Formula; Theory; Remark; DC dielectric constant
amorphous Si-Al-B-P-O (cation ratio Si:Al:B:P = 54:22:17:7); r2SCAN; a learned potential made the glass; 4.145